Calculated properties

compound  symmetry  case  theory  remark  number of unpaired non-4f electrons (q = -1)  number of unpaired non-4f electrons (q = -2)
trigonal CsK2Ho(PO4)2  P-3m1  K antisite on the Ho site  r2SCAN with HSE06 band edges  further charges may be stable  1  0.00